Simulation summary

Formula & Space group & Case & Theory & Remark & E$_{form}$ (E$_F$ at midgap) [eV] \\
\hline
LiMg$_2$RuH$_7$ (lithium magnesium ruthenium hydride) & P6$_3$/mmc, hexagonal & point defect Zn$_{\mathrm{Li}}$, host decomposition products as atomic reservoirs & r2SCAN with HSE06 band edges & - & 0.60 \\
Tl$_4$SiS$_4$ & Cc, monoclinic & point defect Se$_{\mathrm{S}}$, 4a site, fractional coordinates 0.35, 0.35, 0.63, growth limit where the defect forms most readily & r2SCAN+rVV10 with HSE06 band edges & further charges may be stable & -0.01 \\
cuspidine-type Pr$_4$Ga$_2$O$_9$ & - & point defect Ga$_{\mathrm{Pr}}$, 4e site at (0.17, 0.62, 0.57), most favorable growth conditions for the defect & r2SCAN with HSE06 band edges & - & 1.97 \\
CaGeO3 perovskite & Pnma & N on O's site, site 8d at 0.21 0.54 0.71, in the growth that favours it most & r2SCAN with HSE06 band edges & - & 3.30 \\
BiSb3Se6 & P21/m & Cr on Sb's site, site 2e at 0.35 0.25 0.93, in the growth that favours it most & r2SCAN+rVV10 with HSE06 band edges & further charges may be stable & 0.20 \\
CaZn$_2$Sb$_2$ (calcium zinc antimonide) & P-3m1, trigonal & point defect Al$_{\mathrm{Zn}}$, growth conditions giving the lowest defect formation energy & r2SCAN+rVV10 with HSE06 band edges & further charges may be stable & 0.61 \\
silver aluminate & Pna2$_1$, orthorhombic & point defect Cl$_{\mathrm{O}}$, 4a site at x = 0.12, y = 0.17, z = 0.44, in equilibrium with the competing phases the host would decompose into & r2SCAN with HSE06 band edges & - & 2.52 \\
Sr$_2$Bi$_2$O$_7$ (strontium bismuth oxide) & Imma, orthorhombic & point defect O$_{\mathrm{i}}$, host decomposition products as atomic reservoirs & r2SCAN with HSE06 band edges & - & 1.41 \\
TlLuTe2 & R-3m & interstitial Te, in the growth that favours it most & r2SCAN+rVV10 with HSE06 band edges & - & 1.83 \\
Sc2S3 & P-1 & Zr on Sc's site, site 2i at 0.33 0.84 0.48, in the growth that favours it most & r2SCAN with HSE06 band edges & further charges may be stable & -0.52 \\
CaMg$_3$GeN$_4$ & Cm, monoclinic & point defect V$_{\mathrm{Ca}}$, host decomposition products as atomic reservoirs & r2SCAN with HSE06 band edges & - & 3.51 \\
CoSbS & Pbca & Cl on S's site, in the growth that favours it most & r2SCAN with HSE06 band edges & further charges may be stable & 1.53 \\
Cu2HgSnSeS3 & Cm, no. 8 & lithium at the mercury position, in the growth that favours it most & r2SCAN with HSE06 band edges & - & 0.30 \\
Ruddlesden-Popper strontium orthostannate & I4/mmm, tetragonal & point defect Sr$_{\mathrm{i}}$, growth conditions giving the lowest defect formation energy & r2SCAN with HSE06 band edges & further charges may be stable & 2.39 \\
ordered In$_{0.25}$Ga$_{0.75}$As & P-43m, cubic & point defect Si$_{\mathrm{Ga}}$, growth conditions giving the lowest defect formation energy & r2SCAN+rVV10 with HSE06 band edges & further charges may be stable & 0.23 \\
Cu$_2$MgSiTeSe$_3$ & Cm, monoclinic & point defect Se$_{\mathrm{Te}}$, growth conditions giving the lowest defect formation energy & r2SCAN with HSE06 band edges & Its formation energy is below zero at every Fermi level, so either the crystal takes up this defect in bulk, or a competing phase that would limit it isn't listed & -0.18 \\
delafossite LaCuO$_2$ & R-3m, rhombohedral & point defect N$_{\mathrm{O}}$, growth conditions giving the lowest defect formation energy & r2SCAN with HSE06 band edges & - & 3.71 \\
La2O2(SO4) & C2/c & interstitial H, in the growth that favours it most & r2SCAN with HSE06 band edges & - & 1.47 \\
Mg$_2$In$_2$Se$_5$ (magnesium indium selenide) & P-3m1, trigonal & vanadium incorporated on the magnesium sublattice, growth conditions giving the lowest defect formation energy & r2SCAN+rVV10 with HSE06 band edges & - & -0.08 \\
GeSb$_4$S$_7$ & P2$_1$/m, monoclinic & point defect H$_{\mathrm{i}}$, growth conditions giving the lowest defect formation energy & r2SCAN+rVV10 with HSE06 band edges & - & 1.03 \\
Zn2SnSiAs4 & I-4 & Zn vacancy, site 2a at 0 0 0, in the growth that favours it most & r2SCAN with HSE06 band edges & further charges may be stable & 1.18 \\
Ca$_3$SiO & Imma, orthorhombic & point defect V$_{\mathrm{O}}$, growth conditions giving the lowest defect formation energy & r2SCAN with HSE06 band edges & further charges may be stable & 0.82 \\
Ba$_2$ScSbO$_6$ & Fm-3m, cubic & point defect V$_{\mathrm{Ba}}$, growth conditions giving the lowest defect formation energy & r2SCAN with HSE06 band edges & further charges may be stable & 0.31 \\
10H-zinc sulfide & - & point defect Zn$_{\mathrm{S}}$, 2a site, fractional coordinates 0, 0, 0.28, growth limit where the defect forms most readily & r2SCAN with HSE06 band edges & - & 2.72 \\